Calculated properties

| Compound | Space group | Method | Permittivity at 633 nm (ε1) | Permittivity at 633 nm (ε2) |
|---|---|---|---|---|
| SrRuAl11 | C2/m | r²SCAN | -13 | 32 |
| Cu2Zn3 | #74 | r²SCAN | -24 | 12 |